Simulation summary

crystal, space group, system, theory, remark, thermoelectric power at 300 K and a carrier density of 1e+18 cm⁻³ [μV/K], thermoelectric power at 300 K and a carrier density of 1e+19 cm⁻³ [μV/K], thermoelectric power at 300 K and a carrier density of 1e+20 cm⁻³ [μV/K], thermoelectric power at 300 K and a carrier density of 1e+21 cm⁻³ [μV/K]
BaAlH₅, Pna2₁, CB electrons, r2SCAN + spin-orbit coupling, -, -641, -443, -251, -90
CaGaSn, P6₃/mmc, CB electrons, r2SCAN + spin-orbit coupling, "The undoped crystal's own electrons and holes change the coefficient by 10 μV/K or more up to 10²¹ per cm³ at 300 K, up to 10²¹ at 600 K and up to 10²¹ at 900 K, and the second set's often at heavier doping and lower temperature too. Those values hang on the overlap, and on giving electrons and holes the same relaxation time. r2SCAN can close a real gap. HSE06 gives these bands no gap", -13, -13, -17, -20